Compound & Space group & Functional & Result \\
\hline
Ni8Ge2Si & Immm & r2SCAN & Ni-3d N(E_F) per eV per Ni atom 0.44; Ge-4s N(E_F) per eV per Ge atom 0.033; Ge-4p N(E_F) per eV per Ge atom 0.20; Si-3p N(E_F) per eV per Si atom 0.23 \\
V2Ir3Pt3 & Pm & r2SCAN & V-3d N(E_F) per eV per V atom 0.89; Ir-5d N(E_F) per eV per Ir atom 0.65; Pt-5d N(E_F) per eV per Pt atom 0.51 \\
Ti5Fe7 & P-3m1 & r2SCAN & Ti-3d N(E_F) per eV per Ti atom 0.62; Fe-3d N(E_F) per eV per Fe atom 0.42 \\
ullmannite-type PdSbS & P213 & r2SCAN & Pd-4d N(E_F) per eV per Pd atom 0.39; Sb-5s N(E_F) per eV per Sb atom 0.10; Sb-5p N(E_F) per eV per Sb atom 0.18; S-3p N(E_F) per eV per S atom 0.33 \\
Ag6In3Al & P2_1/m & r2SCAN & Ag-4d N(E_F) per eV per Ag atom 0.055; In-5s N(E_F) per eV per In atom 0.15; In-5p N(E_F) per eV per In atom 0.34; Al-3p N(E_F) per eV per Al atom 0.42 \\
HfRhPdZn & I-4m2 & r2SCAN & Hf-5d N(E_F) per eV per Hf atom 0.53; Rh-4d N(E_F) per eV per Rh atom 0.18; Pd-4d N(E_F) per eV per Pd atom 0.090; Zn-3d N(E_F) per eV per Zn atom 0.009 \\
Mn2Pd2Au3 & C2/m & r2SCAN & Mn-3d N(E_F) per eV per Mn atom 0.20; Pd-4d N(E_F) per eV per Pd atom 0.15; Au-5d N(E_F) per eV per Au atom 0.056 \\
CoVTe4 & Pmn2_1 & r²SCAN+rVV10 & Co-3d N(E_F) per eV per Co atom 0.20; V-3d N(E_F) per eV per V atom 0.67; Te-5s N(E_F) per eV per Te atom 0.007; Te-5p N(E_F) per eV per Te atom 0.22 \\
Nd2Ir3Ge5 & Ibam & r2SCAN & Nd-5d N(E_F) per eV per Nd atom 0.43; Ir-5d N(E_F) per eV per Ir atom 0.36; Ge-4s N(E_F) per eV per Ge atom 0.030; Ge-4p N(E_F) per eV per Ge atom 0.23 \\
Mg5Rh2Zn5 & C2/m & r2SCAN & Rh-4d N(E_F) per eV per Rh atom 0.52; Zn-3d N(E_F) per eV per Zn atom 0.007 \\
Sc3HfZr2N6 & C2/m & r2SCAN & Sc-3d N(E_F) per eV per Sc atom 0.29; Hf-5d N(E_F) per eV per Hf atom 0.32; Zr-4d N(E_F) per eV per Zr atom 0.52; N-2p N(E_F) per eV per N atom 0.084 \\
LaCu2GaP & I4mm & r2SCAN & La-5d N(E_F) per eV per La atom 0.48; La-4f N(E_F) per eV per La atom 0.066; Cu-3d N(E_F) per eV per Cu atom 0.082; Ga-4s N(E_F) per eV per Ga atom 0.015; Ga-4p N(E_F) per eV per Ga atom 0.40; P-3p N(E_F) per eV per P atom 0.099 \\
FeIrGa & P-62m & r2SCAN & Fe-3d N(E_F) per eV per Fe atom 0.53; Ir-5d N(E_F) per eV per Ir atom 0.29; Ga-4s N(E_F) per eV per Ga atom 0.035; Ga-4p N(E_F) per eV per Ga atom 0.15 \\
SrAu2 & Imma & r2SCAN & Sr-4d N(E_F) per eV per Sr atom 0.30; Au-5d N(E_F) per eV per Au atom 0.042 \\
Ca3PtAl3Sn2 & P-62m & r2SCAN & Ca-3d N(E_F) per eV per Ca atom 0.23; Pt-5d N(E_F) per eV per Pt atom 0.080; Al-3p N(E_F) per eV per Al atom 0.27; Sn-5s N(E_F) per eV per Sn atom 0.010; Sn-5p N(E_F) per eV per Sn atom 0.38 \\
Mg2TiRh2 & Cmmm & r2SCAN & Ti-3d N(E_F) per eV per Ti atom 0.42; Rh-4d N(E_F) per eV per Rh atom 0.26 \\
Sc8GeAs5 & I-4 & r2SCAN & Sc-3d N(E_F) per eV per Sc atom 0.93; Ge-4s N(E_F) per eV per Ge atom 0.006; Ge-4p N(E_F) per eV per Ge atom 0.15; As-4s N(E_F) per eV per As atom 0.005; As-4p N(E_F) per eV per As atom 0.096 \\
TaTeSe & P2_1/m & r²SCAN+rVV10 & Ta-5d N(E_F) per eV per Ta atom 1.09; Te-5s N(E_F) per eV per Te atom 0.010; Te-5p N(E_F) per eV per Te atom 0.20; Se-4p N(E_F) per eV per Se atom 0.21 \\
Ca4MgZn2 & R-3m & r2SCAN & Ca-3d N(E_F) per eV per Ca atom 0.66; Zn-3d N(E_F) per eV per Zn atom 0.004 \\
MnCr2VO8 & Cmmm & r²SCAN+U & Mn-3d N(E_F) per eV per Mn atom 0.043; Cr-3d N(E_F) per eV per Cr atom 0.46; V-3d N(E_F) per eV per V atom 0.082; O-2p N(E_F) per eV per O atom 0.13 \\
AsP2 & C2/m & r²SCAN+rVV10 & As-4s N(E_F) per eV per As atom 0.011; As-4p N(E_F) per eV per As atom 0.22; P-3p N(E_F) per eV per P atom 0.036 \\
Mg7Ag2 & P-3m1 & r2SCAN & Ag-4d N(E_F) per eV per Ag atom 0.021 \\
V4Cr3Rh & P4/mmm & r2SCAN & V-3d N(E_F) per eV per V atom 0.49; Cr-3d N(E_F) per eV per Cr atom 0.20; Rh-4d N(E_F) per eV per Rh atom 0.27 \\
Y4O & Pm-3m & r2SCAN & Y-4d N(E_F) per eV per Y atom 0.84; O-2p N(E_F) per eV per O atom 0.041 \\